First-principles data

Compound  Symmetry  Case  Method  Remark  Result
wolframite-type magnesium wolframate  #13  substitutional F on the O site, 4g position, fractional coordinates 0.28, 0.39, 0.06, growth environment where the defect forms most readily  r2SCAN with HSE06 band edges  further charges may be stable  formation energy with Fermi level at valence band top (charge +1) -2.89 eV; formation energy with Fermi level at valence band top (charge 0) 0.75 eV
pyrochlore Sc2Si2O7  Fd-3m  Sc vacancy, in the growth that favours it most  r2SCAN with HSE06 band edges  -  formation energy with Fermi level at valence band top (charge +1) 5.50 eV; formation energy with Fermi level at valence band top (charge -2) 6.83 eV; formation energy with Fermi level at valence band top (charge -3) 8.40 eV
CuBeGaSe3  Cm  interstitial H, in the growth that favours it most  r2SCAN with HSE06 band edges  -  formation energy with Fermi level at valence band top (charge +1) 1.49 eV; formation energy with Fermi level at valence band top (charge -1) 2.76 eV
BaHfN2  P4/nmm  S on N's site, site 2c at 0.25 0.25 0.68, in the growth that favours it most  r2SCAN with HSE06 band edges  further charges may be stable  formation energy with Fermi level at valence band top (charge 0) 2.05 eV
scrutinyite-type tin(IV) oxide  -  Li at an interstitial site, Δμ at the growth limit of lowest defect ΔHf  r2SCAN with HSE06 band edges  -  formation energy with Fermi level at valence band top (charge +1) -2.83 eV; formation energy with Fermi level at valence band top (charge 0) 0.28 eV
Zn2Ti3O8 (zinc titanium oxide)  #212  interstitial Ti, Δμ at the growth limit of lowest defect ΔHf  r2SCAN with HSE06 band edges  further charges may be stable  formation energy with Fermi level at valence band top (charge +4) -12.49 eV; formation energy with Fermi level at valence band top (charge +3) -9.45 eV; formation energy with Fermi level at valence band top (charge +2) -6.11 eV; formation energy with Fermi level at valence band top (charge +1) -1.91 eV
BiGaTeO6  #149  substitutional N on the O site, Δμ at the growth limit of lowest defect ΔHf  r2SCAN with HSE06 band edges  further charges may be stable  formation energy with Fermi level at valence band top (charge 0) 4.11 eV; formation energy with Fermi level at valence band top (charge -1) 5.25 eV
Cu4SnP10 (copper tin phosphide)  #160  H at an interstitial site, Δμ at the growth limit of lowest defect ΔHf  r2SCAN with HSE06 band edges  -  formation energy with Fermi level at valence band top (charge +1) 0.66 eV; formation energy with Fermi level at valence band top (charge 0) 1.43 eV; formation energy with Fermi level at valence band top (charge -1) 2.37 eV
Rb2Bi2(SeO3)3F2  #8  substitutional Nd on the Bi site, 2a site at x = 0.12, y = 0, z = 0.52, growth conditions giving the lowest defect formation energy  r2SCAN with HSE06 band edges  further charges may be stable; Its formation energy is below zero at every Fermi level, so either the crystal takes up this defect in bulk, or a competing phase that would limit it isn't listed  formation energy with Fermi level at valence band top (charge 0) -0.26 eV
Li8N2Se  I41md  Li vacancy, site 4a at 0 0 0.42, in the growth that favours it most  r2SCAN with HSE06 band edges  further charges may be stable  formation energy with Fermi level at valence band top (charge 0) 1.12 eV; formation energy with Fermi level at valence band top (charge -1) 1.94 eV
zinc-blende AlAs  F-43m  Ti on Al's site, in the growth that favours it most  r2SCAN with HSE06 band edges  -  formation energy with Fermi level at valence band top (charge +1) 0.71 eV; formation energy with Fermi level at valence band top (charge 0) 1.72 eV; formation energy with Fermi level at valence band top (charge -1) 3.53 eV
iridium triarsenide  #204  substitutional O on the As site, Δμ at the growth limit of lowest defect ΔHf  r2SCAN with HSE06 band edges  -  formation energy with Fermi level at valence band top (charge +1) 2.86 eV; formation energy with Fermi level at valence band top (charge 0) 2.40 eV; formation energy with Fermi level at valence band top (charge -1) 2.41 eV; formation energy with Fermi level at valence band top (charge -2) 3.30 eV; formation energy with Fermi level at valence band top (charge -3) 4.38 eV
Ba2Si3O8  P21/c  K on Ba's site, site 4e at 0.08 0.23 0.11, in the growth that favours it most  r2SCAN with HSE06 band edges  further charges may be stable  formation energy with Fermi level at valence band top (charge 0) 1.23 eV; formation energy with Fermi level at valence band top (charge -1) 3.04 eV
Bi10O12(SeO4)3  C2  O vacancy, site 4c at 0.22 0.28 0.31, in equilibrium with the phases into which the crystal would decompose  r2SCAN with HSE06 band edges  -  formation energy with Fermi level at valence band top (charge +2) -2.26 eV
cadmium(II) selenide  #186  substitutional Ni on the Cd site, 2a site at x = 0, y = 0, z = 0, growth conditions giving the lowest defect formation energy  r2SCAN+rVV10 with HSE06 band edges  -  formation energy with Fermi level at valence band top (charge +2) 1.18 eV; formation energy with Fermi level at valence band top (charge +1) 0.44 eV; formation energy with Fermi level at valence band top (charge 0) 0.63 eV; formation energy with Fermi level at valence band top (charge -1) 2.33 eV
ZrOS  P213  S vacancy, in the growth that favours it most  r2SCAN with HSE06 band edges  further charges may be stable  formation energy with Fermi level at valence band top (charge +2) -2.57 eV; formation energy with Fermi level at valence band top (charge +1) -0.42 eV; formation energy with Fermi level at valence band top (charge 0) 2.14 eV